DFT results

| Formula | Space group | Method | Remark | Result |
|---|---|---|---|---|
| Ba2Rh3O8 | C2/m, No. 12 | HSE | - | maximum absolute site-projected moment within Rh spheres 0.51 μB; maximum absolute site-projected moment within O spheres 0.17 μB |
| RbMn3(CO3)4 | R32, No. 155 | HSE | - | maximum absolute site-projected moment within Mn spheres 4.03 μB |
| BaCe2AgS5 | I4/mcm | HSE | HSE06 closes the semilocal gap, though in our runs on magnetic salts it nearly always widened so narrow a gap, so its electrons may have settled in another state | maximum absolute site-projected moment within Ce spheres 0.81 μB; maximum absolute site-projected moment within S spheres 0.12 μB |
| Th4UO10 | R-3m, No. 166 | HSE | - | maximum absolute site-projected moment within U spheres 1.75 μB |
| CrHfTiO6 | P42nm | HSE | - | maximum absolute site-projected moment within Cr spheres 1.74 μB |
| TlCdVCl6 | C2/c, No. 15 | HSE | - | maximum absolute site-projected moment within V spheres 1.75 μB |
| TlMnInCl4 | P21/m, No. 11 | HSE | - | maximum absolute site-projected moment within Mn spheres 4.29 μB |
| RbKUBr6 | P-31c | HSE | - | maximum absolute site-projected moment within U spheres 1.94 μB |
| C12H12CuN8 | P-1, No. 2 | HSE | - | maximum absolute site-projected moment within Cu spheres 0.68 μB |
| BaCuCrF7 | Cc | HSE | - | maximum absolute site-projected moment within Cr spheres 2.39 μB; maximum absolute site-projected moment within Cu spheres 0.81 μB |
| TlHgCoCl5 | C2/c, No. 15 | HSE | - | maximum absolute site-projected moment within Co spheres 2.60 μB |
| Cs2CuFeBr6 | I4/mmm, No. 139 | HSE | - | maximum absolute site-projected moment within Fe spheres 4.00 μB |